First-principles data

crystal, space group, method, bulk modulus [GPa]
Pd4Ga3Si, R3, r²SCAN, 147
TiPd9Cu2, P4/mmm, r²SCAN, 181
ZnInAlTe4, "I-4, tetragonal", r²SCAN, 31
Y4Ag3In, R-3m, r²SCAN, 69
YbCuAl, "P-62m, hexagonal", r²SCAN, 74
Zr3As2, "Pnma, orthorhombic", r²SCAN, 133
Mg2Ni2In3, "C2/m, monoclinic", r²SCAN, 79
Zr4CuAl, "I422, tetragonal", r²SCAN, 109
V5As4, "I4/m, tetragonal", r²SCAN, 92
YCdInO4, "R3m, rhombohedral", GGA-PBEsol, 129
Pd2CuAgAu4, "P4/mmm, tetragonal", r²SCAN, 153
LaZrTa3O11, "C2, monoclinic", r²SCAN, 173
Cu2Ta4O11, "P1, triclinic", r2SCAN+U, 195
C6H3Cl2OTl, P21/c, r2SCAN+rVV10, 14
ScMgPt2, P4/mmm, r²SCAN, 143
MgCdCu4P4, "C2/m, monoclinic", MACE-MPA-0 (machine-learned potential), 82